r2SCAN run on Pt4Ag (space group I4/mmm, tetragonal) finished: mean interband ε2 from 800 to 2500 nm = 63
r2SCAN run on Sr8Al (space group I4/mmm) finished: mean interband ε2 from 800 to 2500 nm = 31
r2SCAN run on Cu4AgAu3 (space group I4/mmm, tetragonal) finished: mean interband ε2 from 800 to 2500 nm = 9.0
r2SCAN run on YMg2Zn (space group F-43m, cubic) finished: mean interband ε2 from 800 to 2500 nm = 19
r2SCAN run on ZrAuB (space group Cmcm, orthorhombic) finished: mean interband ε2 from 800 to 2500 nm = 21
r2SCAN+rVV10 run on Ba4GaI2Br (space group P2/m, monoclinic) finished: mean interband ε2 from 800 to 2500 nm = 12
r2SCAN run on PrRu2P2 (space group I4/mmm, tetragonal) finished: mean interband ε2 from 800 to 2500 nm = 16
r2SCAN run on SrRu2Ga2B (space group P4/mmm, tetragonal) finished: mean interband ε2 from 800 to 2500 nm = 18
r2SCAN run on Ni4Cu5 (space group I4/mmm) finished: mean interband ε2 from 800 to 2500 nm = 31
r2SCAN+rVV10 run on La3SbTe2 (space group Immm, orthorhombic) finished: mean interband ε2 from 800 to 2500 nm = 1.2
r2SCAN run on CaNi2GeAs (space group I4mm, tetragonal) finished: mean interband ε2 from 800 to 2500 nm = 20
r2SCAN run on SrYPt2 (space group Pmn2_1, orthorhombic) finished: mean interband ε2 from 800 to 2500 nm = 22
r2SCAN run on Y3Rh2Ga9 (space group Immm, orthorhombic) finished: mean interband ε2 from 800 to 2500 nm = 28
r2SCAN+rVV10 run on La5CoSb2 (space group Pbam, orthorhombic) finished: mean interband ε2 from 800 to 2500 nm = 29
r2SCAN run on YPd12In3 (space group P4/mmm) finished: mean interband ε2 from 800 to 2500 nm = 35
r2SCAN run on La2Pd4ZnP3 (space group P-4m2) finished: mean interband ε2 from 800 to 2500 nm = 27
r2SCAN run on CuAsTe (space group C2/m, monoclinic) finished: mean interband ε2 from 800 to 2500 nm = 16
r2SCAN run on ScCu2Sn2 (space group I4/mmm, tetragonal) finished: mean interband ε2 from 800 to 2500 nm = 34
r2SCAN run on TiPd4Cu (space group C2/m) finished: mean interband ε2 from 800 to 2500 nm = 36
r2SCAN+rVV10 run on SrCu (space group P6_3/mmc, hexagonal) finished: mean interband ε2 from 800 to 2500 nm = 26
r2SCAN run on Ti3B4 (space group Immm, orthorhombic) finished: mean interband ε2 from 800 to 2500 nm = 25
r2SCAN run on Y4IrSeS2 (space group P2/m) finished: mean interband ε2 from 800 to 2500 nm = 14
r2SCAN run on HfPt (space group Pnma, orthorhombic) finished: mean interband ε2 from 800 to 2500 nm = 28
r2SCAN run on Ba2Pt3Ga (space group Pmm2, orthorhombic) finished: mean interband ε2 from 800 to 2500 nm = 20